{"compound": "scandium manganese iridium boride Sc₂MnIr₅B₂", "space_group": "P4/mbm, no. 127", "method": "DFT (PBE)", "total magnetic moment per formula unit [μB]": 0.00}
{"compound": "vanadium dioxide(R)", "method": "r2SCAN+D3(BJ)-ATM", "total magnetic moment per formula unit [μB]": 1.00}
{"compound": "CsFe2PTe", "space_group": "I4mm", "method": "DFT (r2SCAN)", "total magnetic moment per formula unit [μB]": 0.00}
{"compound": "lithium strontium arsenide Li₂SrAs₂", "space_group": "I4/mmm, no. 139", "method": "DFT (r2SCAN)", "total magnetic moment per formula unit [μB]": 0.00}
{"compound": "Sr₃Ge₂Sb₄", "space_group": "Cc, no. 9", "method": "r2SCANh", "total magnetic moment per formula unit [μB]": 0.00}
{"compound": "PdPoF₄", "space_group": "C2, no. 5", "method": "r2SCAN+rVV10", "total magnetic moment per formula unit [μB]": 0.00}
{"compound": "Ta₂Hf₆Mg₃Na₃N₁₄", "space_group": "R3, no. 146", "method": "DFT (PBEsol)", "total magnetic moment per formula unit [μB]": 0.00}
{"compound": "intermetallic Zr₂MoIn", "space_group": "Fm3̄m, no. 225", "method": "DFT (r2SCAN)", "total magnetic moment per formula unit [μB]": 0.00}